Simulation summary

DFT (r2SCAN) run on Ga3Ca3Ge3O14 (P321) finished: elastic tensor component C11 = 151 GPa, elastic tensor component C12 = 87.6 GPa, elastic tensor component C13 = 82.2 GPa, elastic tensor component C33 = 217 GPa, elastic tensor component C44 = 36.7 GPa, elastic tensor component C14 = -6.0 GPa
r²SCAN+rVV10 run on MnAg2SiSe4 (Pmn21), temperature: 300 K finished: ω at 50% κph accumulation = 21 cm^-1, ω at 90% κph accumulation = 103 cm^-1
DFT (r2SCAN) run on RuSrTeO6 (P312) finished: volume = 14.2 Å3/atom
DFT (r2SCAN) run on Zn4Cu4Sr (I4/m) finished: perceptual lightness L* = 87, a* value = -1, b* value = 10, CIELAB chroma C* = 10
r²SCAN+U run on VCrLi2O4 (C2/m) finished: √⟨u²⟩ per Cartesian component for Li at 298 K = 0.117 Å, √⟨u²⟩ per Cartesian component for Cr at 298 K = 0.057 Å, √⟨u²⟩ per Cartesian component for V at 298 K = 0.059 Å, √⟨u²⟩ per Cartesian component for O at 298 K = 0.069 Å
r²SCAN+rVV10 run on C2H8Cl3MnN (P21/c) finished: elastic tensor component C46 = 1.9 GPa
the study of doping limits (r²SCAN, against HSE06's band edges) run on InPS4 (I-4) finished: p-type doping limit above the VBM = 0.42 eV
DFT (r2SCAN) run on Rh2Y2La (Cmcm) finished: real relative permittivity (n² − k²) at 633 nm = 1.0, optical dielectric constant (imaginary part, 633 nm) = 20